Computed values

* FeMoN2 (P63/mmc): DFT (r2SCAN) density 7.69 g/cm³, energy above competing phases -19 meV/atom, cohesive energy 5.37 eV/atom, states at Fermi level 0.38 per eV per atom
* Bi2CdNa2Rb2 (R-3m): DFT-PBE density 3.99 g/cm³, cohesive energy 1.65 eV/atom, states at Fermi level 0.02 per eV per atom
* SrNi2(PO4)2·2H2O (C2/m): r2SCAN+U+rVV10 density 4.00 g/cm³
* Ti3MnN4 (Pm-3m): DFT (r2SCAN) density 5.60 g/cm³, cohesive energy 6.16 eV/atom, states at Fermi level 0.38 per eV per atom
* alpha-zirconium (P6_3/mmc): DFT-PBEsol density 6.740 g/cm³, mean distance to the nearest neighbour 3.148 Å, lattice constant a 3.188 Å, lattice constant c 5.108 Å, mean distance from the Zr site to its 12 nearest neighbours 3.168 Å [measured: density 6.49 g/cm³ (hexagonal), a = 3.231 Å (α, hP2)]
* MnKOBr2 (P4/mbm): r2SCAN+rVV10 density 4.18 g/cm³, energy above competing phases 208 meV/atom, cohesive energy 3.62 eV/atom
* RuYCa2O6 (P1): DFT (r2SCAN) density 4.80 g/cm³, energy above competing phases 13 meV/atom, cohesive energy 5.89 eV/atom
* LaIr3Si2 (P6/mmm): r2SCAN+rVV10 density 12.82 g/cm³, cohesive energy 7.11 eV/atom, states at Fermi level 0.30 per eV per atom
* LiPt (P-6m2): DFT-PBE density 12.03 g/cm³, energy above competing phases -121 meV/atom, cohesive energy 4.19 eV/atom, states at Fermi level 0.31 per eV per atom
* CoSc2Sb2 (Pn-3m): DFT (r2SCAN) density 5.90 g/cm³, energy above competing phases 169 meV/atom, cohesive energy 4.30 eV/atom, states at Fermi level 0.57 per eV per atom
* Sn2InCsS6 (P-31m): DFT-PBE density 3.54 g/cm³, energy above competing phases -36 meV/atom, cohesive energy 3.43 eV/atom [measured: Sn2InCsS6 (trigonal): density 3.681 g/cm³ (calculated from X-ray cell)]
* Y2UOs2 (P4/mbm): DFT (r2SCAN) density 11.90 g/cm³, energy above competing phases 90 meV/atom, cohesive energy 6.25 eV/atom, states at Fermi level 0.84 per eV per atom
* AlCu3 (I4/mmm): DFT (r2SCAN) density 7.50 g/cm³, cohesive energy 4.02 eV/atom, states at Fermi level 0.31 per eV per atom
* B2P3 (Cm): r2SCAN+rVV10 density 2.86 g/cm³, energy above competing phases 25 meV/atom, cohesive energy 5.02 eV/atom
* pyrite-type copper disulfide: r2SCAN+rVV10 density 4.44 g/cm³, energy above competing phases -20 meV/atom, cohesive energy 3.64 eV/atom, states at Fermi level 0.48 per eV per atom [measured: density 4.24 g/cm³ (pyrite type)]
* Al2MgGeO6 (R3): DFT (r2SCAN) density 4.55 g/cm³, cohesive energy 5.78 eV/atom
* anti-CdI2-type silver oxide: DFT-PBEsol density 9.380 g/cm³, mean distance to the nearest neighbour 2.294 Å, lattice constant a 3.088 Å, lattice constant c 4.967 Å, mean distance from the O site to its 6 nearest neighbours 2.294 Å [measured: a = 3.072, c = 4.941 Å (CdI2 type, phase obtained at high temperature and pressure); Ag2O (Pn-3m): density 7.143 g/cm³]
* BeMnAlO4 (P212121): r2SCAN+U density 4.15 g/cm³, energy above competing phases 6 meV/atom
* Ru2ZrSb (I4/mmm): DFT (r2SCAN) density 10.24 g/cm³, cohesive energy 5.70 eV/atom, states at Fermi level 0.30 per eV per atom
* Ni4BaLiAs3 (Cmcm), no spin: DFT (r2SCAN) density 6.99 g/cm³, cohesive energy 4.03 eV/atom, states at Fermi level 0.50 per eV per atom
* GaPt2Mg (I4/mmm): DFT (r2SCAN) density 13.46 g/cm³, cohesive energy 4.78 eV/atom, states at Fermi level 0.20 per eV per atom
* Nb2SiTe4 (P2_1/c): r2SCAN+rVV10 density 6.58 g/cm³, energy above competing phases -26 meV/atom, cohesive energy 4.62 eV/atom
* SnTl4S4 (P-42_1c): DFT (r2SCAN) density 6.25 g/cm³, energy above competing phases 22 meV/atom, cohesive energy 3.09 eV/atom [measured: SnTl4S4 (monoclinic): density 6.9 g/cm³]
* CeTa3O9 (Pmmm): DFT (r2SCAN) density 7.53 g/cm³, energy above competing phases 9 meV/atom, cohesive energy 7.39 eV/atom
* sodium lanthanum titanate (R32): DFT (r2SCAN) density 5.10 g/cm³, cohesive energy 6.45 eV/atom
* Al2CdSiAs4 (I-42m): DFT-PBE density 4.27 g/cm³, energy above competing phases 5 meV/atom, cohesive energy 3.31 eV/atom
* Ir2CoGe (I4/mmm): DFT (r2SCAN) density 15.98 g/cm³, energy above competing phases 114 meV/atom, cohesive energy 5.77 eV/atom, states at Fermi level 0.42 per eV per atom
* SnPtS (R3): r2SCAN+rVV10 density 9.94 g/cm³, energy above competing phases -118 meV/atom, cohesive energy 4.90 eV/atom [measured: SnPtS (orthorhombic): density 10.06 g/cm³ (X-ray density)]
* tetrarooseveltite (bismuth arsenate): DFT (r2SCAN) density 7.60 g/cm³, energy above competing phases -136 meV/atom, cohesive energy 4.18 eV/atom [measured: density 7.64 g/cm³ (tetrarooseveltite, scheelite type, from X-ray cell)]
* B8 barium oxide: DFT (r2SCAN) density 6.02 g/cm³, energy above competing phases 120 meV/atom, cohesive energy 5.08 eV/atom [measured: BaO (Fm-3m): cohesive energy 233.3 kcal/mol, or 5.058 eV per atom; BaO (rock salt, Fm-3m): density 5.992 g/cm³ (298 K, X-ray density)]
* WTiC2 (R-3m): DFT (r2SCAN) density 10.42 g/cm³, cohesive energy 7.47 eV/atom, states at Fermi level 0.285 per eV per atom
* Sn2NaKO3 (R32): DFT (r2SCAN) density 4.27 g/cm³, cohesive energy 4.00 eV/atom